Simulation summary

CrPSSe₃ (No. 12), T = 300 K by r2SCAN+rVV10 → v_median of heat carriers along the axis of smallest κ 1.3 km s⁻¹, median τ_ph (heat carriers, lowest-κ direction) 42 ps